Calculated properties

DFT-LDA run on CsCl-type MnRh finished: conventional cell volume = 25.77 Å³, number of formula units Z = 1
HISS run on tetragonal Sr₂CuAg in P4/mmm, tetragonal finished: conventional cell volume = 120.8 Å³, number of formula units Z = 1, volume per atom = 30.19 Å³
DFT (PBEsol) run on monoclinic Ga₄SeS₃Te₂ in Cm, monoclinic finished: conventional cell volume = 517.2 Å³, number of formula units Z = 2
DFT (r2SCAN) run on rhombohedral KBa₃IrO₆ in R3̄c, rhombohedral finished: conventional cell volume (hexagonal axes, 66 atoms) = 1117 Å³
DFT (PBEsol) run on Sn3HfZr2O9 in Cmmm finished: conventional cell volume (30 atoms) = 423.5 Å³
r2SCAN+D3(BJ) run on ScGaAl2O6 in R3m finished: conventional cell volume (hexagonal axes) = 299.1 Å³, number of atoms in the cell = 30
PET-OMat-S (machine-learned potential) run on Mg14WGa in Amm2 finished: conventional cell volume (32 atoms) = 670.3 Å³
GFN1-xTB (tight binding) run on trigonal In₄AlGa₃P₈ in P3m1, trigonal finished: conventional cell volume = 383.2 Å³, number of formula units Z = 1, volume per atom = 23.95 Å³
DFT (PBEsol) run on orthorhombic Sn₃WO₈ in Immm, orthorhombic finished: conventional cell volume (Z = 2) = 294.3 Å³
r2SCAN+rVV10 run on triclinic Cu₃AgPO₂ in P1, triclinic finished: conventional cell volume (Z = 9) = 828.5 Å³
SevenNet-0 (machine-learned potential) run on AlBN2 in Pc finished: conventional cell volume (Z = 2) = 73.86 Å³
DFT (PBE) run on Cs3As2I9 in P-3m1 finished: conventional cell volume (14 atoms) = 639.6 Å³
DFT (PBE) run on orthorhombic ZrCoP in Pnma, orthorhombic finished: conventional cell volume = 167.5 Å³, number of formula units Z = 4
MACE-MPA-0 (machine-learned potential) run on orthorhombic BaSrTiZrO₆ in Pmmm, orthorhombic finished: conventional cell volume = 138.6 Å³, number of formula units Z = 1
DFT (r2SCAN) run on orthorhombic Ac₅Si₄ in Pnma, orthorhombic finished: conventional cell volume (36 atoms) = 1148 Å³
PBE+U run on CsMn2F7 in Cmmm finished: conventional cell volume = 324.2 Å³, number of atoms in the cell = 20
PBE+U run on BiVO3 in Cc finished: conventional cell volume = 255.8 Å³, number of formula units Z = 4
PBE+SOC run on alpha-germanium finished: conventional cell volume (8 atoms) = 197.2 Å³
hybrid DFT (HSE06) run on hexagonal TaAlB₄ in P6/mmm, hexagonal finished: conventional cell volume (Z = 1) = 52.61 Å³, volume per atom = 8.769 Å³
PET-MAD-S 1.6 (machine-learned potential) run on trigonal PtAgBi₂ in P3̄m1, trigonal finished: conventional cell volume = 98.51 Å³, number of atoms in the cell = 4, volume per atom = 24.63 Å³
PBE+U run on tetragonal Sr₃CaMn₂O₈ in P4mm, tetragonal finished: conventional cell volume = 181.2 Å³, number of formula units Z = 1
DFT (r2SCAN) run on hexagonal ScIn₂N₃ in P6₃mc, hexagonal finished: conventional cell volume (Z = 2) = 181.9 Å³
PET-MAD-S 1.6 (machine-learned potential) run on hexagonal Lu₄AsPSe₃ in P6̄m2, hexagonal finished: conventional cell volume = 231.0 Å³, number of atoms in the cell = 9
DFT (PBEsol) run on hexagonal LaCo₂ in P6/mmm, hexagonal finished: conventional cell volume (Z = 1) = 54.75 Å³